Calculated properties

crystal	space group	functional	remark	result
Sr2CaF6	P-3m1	r2SCAN	-	conventional cell volume (9 atoms) 137.2 Å³
In3PAs2	No. 119	PBE	-	conventional cell volume (Z = 2) 342.3 Å³
BaGeSi	P-6m2	AM05	-	conventional cell volume (3 atoms) 77.34 Å³
HfZrS2Te2	No. 12	r2SCAN+D3(BJ)	-	conventional cell volume 329.7 Å³; number of atoms in the cell 12
BaFeO3 (barium iron oxide)	No. 160	r2SCAN	-	conventional cell volume (hexagonal axes, Z = 12) 780.6 Å³; volume per atom 13.01 Å³
Hf3S2SeTe3	R3	HSE06+D3(BJ)	-	conventional cell volume (hexagonal axes) 681.2 Å³; number of atoms in the cell 27; volume per atom 25.23 Å³
La3In2Ga intermetallic	No. 164	mBEEF	-	conventional cell volume (6 atoms) 173.1 Å³
SrNb2Si2C	No. 123	rVV10	-	conventional cell volume (Z = 1) 111.0 Å³
AuCuSn2 intermetallic	No. 164	PET-MAD-S 1.6 (machine-learned potential)	-	conventional cell volume (4 atoms) 82.86 Å³
Sr3P2 (strontium phosphide)	No. 164	r2SCAN	doubtful: it relaxed to a cell whose proportions differ from the given one's by over 8%	conventional cell volume (Z = 1) 158.4 Å³
TiW3CN3	P3m1	MACE-MPA-0 (machine-learned potential)	-	conventional cell volume (Z = 1) 80.38 Å³
NiWSb2 (nickel tungsten antimonide)	No. 194	r2SCAN	-	conventional cell volume 149.8 Å³; number of atoms in the cell 8; volume per atom 18.73 Å³
tetragonal CsReO4	No. 141	r2SCAN	-	conventional cell volume (24 atoms) 515.5 Å³
Li2CdMnF6 (lithium cadmium manganese fluoride)	No. 146	r2SCAN+U	-	conventional cell volume (hexagonal axes, 30 atoms) 339.3 Å³; volume per atom 11.31 Å³
NbGe2	I4/mmm	PBEsol	-	conventional cell volume (Z = 2) 95.82 Å³
La4N2S3	Pnnm	r2SCAN+D3(BJ)-ATM	-	conventional cell volume 421.7 Å³; number of atoms in the cell 18